DFT results

SevenNet-l3i5 (machine-learned potential) gives HfVO₄ (space group P-42₁m) a unit cell volume (Z = 2) of 137.8 Å³ and a volume per atom of 11.49 Å³.

r2SCAN gives EuZnPF (space group P4/nmm) a volume of the unit cell (Z = 2) of 140.2 Å³.

r2SCAN predicts that SrTi₂Ta₄N₁₀ (space group Cm) has a unit cell volume of 424.3 Å³ and a number of formula units Z of 2.

r2SCAN predicts that CsLaGeTe₄ (space group P2₁) has a unit cell volume (Z = 2) of 568.4 Å³.

r2SCAN gives V₄ZnC₂Sb (space group P-6m2) a volume of the unit cell (8 atoms) of 101.7 Å³.

r2SCAN+rVV10 predicts that Tl₂BaCdBr₂F₄ (space group P4/nmm) has a cell volume (Z = 2) of 439.8 Å³ and a volume per atom of 21.99 Å³.

PET-OMAD-S (machine-learned potential) predicts that Ge₂C (space group Fd-3m) has a conventional cell volume (48 atoms) of 688.2 Å³ and a volume per atom of 14.34 Å³.

vdW-DF-C09 predicts that ordered Mo₀.₅W₀.₅Se₂ (space group P-6m2) has a unit-cell volume (6 atoms) of 123.0 Å³.

LDA predicts that PtNiGe₂ (space group Pmn2₁) has a cell volume of 115.3 Å³ and a number of formula units Z of 2.

r2SCAN gives Pb3ZrSn2O9 (space group Cm) a unit cell volume of 424.3 Å³ and a number of atoms in the cell of 30.

MACE-MPA-0 (machine-learned potential) gives ordered Si₀.₅Ge₀.₅O₂ (space group C2/c) a volume of the conventional unit cell of 622.1 Å³ and a number of atoms in the cell of 48.

PET-OMat-S (machine-learned potential) gives Pb₂Sn₂MgS₅ (space group R3m) a unit cell volume (hexagonal axes, Z = 3) of 729.7 Å³.

optB88-vdW predicts that Y₆Tl₂SiC (space group Fm-3m) has a cell volume V (40 atoms) of 1074 Å³ and a volume per atom of 26.86 Å³.

r2SCAN predicts that Co₂Ni₅Pd₄ (space group C2/m) has a cell volume of 271.0 Å³, a number of formula units Z of 2 and a volume per atom of 12.32 Å³.

PBEsol predicts that Co2SeS (space group P-3m1) has a unit cell volume (16 atoms) of 206.6 Å³ and a volume per atom of 12.91 Å³.

PBE gives In₂PAs (space group P-4m2) a volume of the conventional unit cell of 111.8 Å³ and a number of formula units Z of 1.

PET-OMat-S (machine-learned potential) gives Y₂TiIrSi₂ (space group P-4m2) a unit cell volume (6 atoms) of 116.3 Å³.

r2SCAN+rVV10 gives BaIrGa₃ (space group I4mm) a unit cell volume of 213.4 Å³, a number of atoms in the cell of 10 and a volume per atom of 21.34 Å³.

r2SCAN+rVV10 gives AlSi₅B₂₃ (space group P1) a unit cell volume (29 atoms) of 283.0 Å³.

optB88-vdW predicts that tetragonal perovskite PbTiO₃ has a unit cell volume (5 atoms) of 68.41 Å³.

r2SCAN gives Cs4Sn2Br3Cl9 (space group P4mm) a unit cell volume of 598.7 Å³, a number of formula units Z of 1 and a volume per atom of 33.26 Å³.

PBE predicts that BaZnSi (space group P6₃/mmc) has a volume of the conventional unit cell (6 atoms) of 162.8 Å³.

r2SCAN predicts that Ti₁₂Sn₃Pb (space group Imm2) has a cell volume (Z = 2) of 574.3 Å³.

SG4 gives CsRbHg4As2 (space group Pmm2) a cell volume V (8 atoms) of 256.4 Å³.

PBEsol predicts that rock-salt YN (space group Fm-3m) has a cell volume (8 atoms) of 114.5 Å³.

MS0 gives ZrNi₂Cu (space group I4/mmm) a unit cell volume of 104.9 Å³, a number of formula units Z of 2 and a volume per atom of 13.11 Å³.

r2SCAN+rVV10 predicts that Co₂O₂(SO₄)·2H₂O (space group I-4) has a cell volume of 535.2 Å³ and a number of atoms in the cell of 60.

LDA gives CaPdSn (space group P4/nmm) a unit cell volume (6 atoms) of 138.0 Å³.

MACE-MPA-0+D3(BJ) (machine-learned potential) predicts that γ-Si₃N₄ (space group Fd-3m) has a volume of the conventional unit cell of 468.1 Å³, a number of formula units Z of 8 and a volume per atom of 8.359 Å³.

HSE06 gives Hf₃TiC₂N₂ (space group P4/mmm) a unit cell volume of 91.82 Å³ and a number of formula units Z of 1.

r2SCAN+D3(BJ) predicts that ordered Zr₀.₅Ti₀.₅Se₃ (space group Pm) has a unit cell volume of 182.5 Å³ and a number of atoms in the cell of 8.

PBE+U predicts that Cd3Mn2O5 (space group P-1) has a unit-cell volume of 128.0 Å³ and a number of atoms in the cell of 10.